First-principles data

DFT-PBE predicts that NbHfN₂ in Ama2 has a cell volume V of 359.8 Å³ and a number of formula units Z of 8. DFT (LDA) predicts that IrRbSe₂ in P3̄m1 has a cell volume of 93.83 Å³ and a number of atoms in the cell of 4. DFT-PBE gives Be3PBi in Pmm2 a cell volume V of 82.38 Å³, a number of atoms in the cell of 5 and a volume per atom of 16.48 Å³. DFT-r2SCAN gives AlIrMnHf in I4̄m2 a volume of the conventional unit cell of 126.2 Å³ and a number of formula units Z of 2. DFT-PBEsol predicts that ZnCoSc in Imma has a unit cell volume of 171.6 Å³ and a number of formula units Z of 4. MACE-MPA-0 (machine-learned potential) predicts that Ga₂NiRuCa in I4̄m2 has a unit cell volume of 182.0 Å³ and a number of atoms in the cell of 10. r²SCAN+U gives MnEuSrO₄ in I4mm a cell volume V (Z = 2) of 180.9 Å³. DFT-PBEsol gives WNbSiGe in Pmm2 a cell volume (Z = 2) of 125.5 Å³ and a volume per atom of 15.69 Å³. DFT-r2SCAN gives Cr3Si-type PtTa₃ a unit cell volume of 137.7 Å³ and a number of formula units Z of 2. DFT-PBE gives hexagonal close-packed Y a unit cell volume (2 atoms) of 66.06 Å³ and a volume per atom of 33.03 Å³. MACE-MPA-0 (machine-learned potential) predicts that Sn₂ZrPb₃O₉ in P3̄m1 has a cell volume (Z = 1) of 215.2 Å³. DFT-r2SCAN predicts that In₄PdTi₅ in P4/mmm has a unit cell volume (10 atoms) of 183.3 Å³ and a volume per atom of 18.33 Å³. PBE+D3 gives InAgTe₂ in I4̄2d a volume of the conventional unit cell (16 atoms) of 543.3 Å³. DFT (LDA) predicts that tausonite (TiSrO₃) has a cell volume of 57.63 Å³ and a number of atoms in the cell of 5. rev-vdW-DF2 gives MoSnTe₄ in P6̄m2 a cell volume of 167.9 Å³ and a number of formula units Z of 1. PET-OMAD-S (machine-learned potential) predicts that Cu2CdSnTe4 in I-42m has a volume of the conventional unit cell of 473.4 Å³, a number of atoms in the cell of 16 and a volume per atom of 29.59 Å³.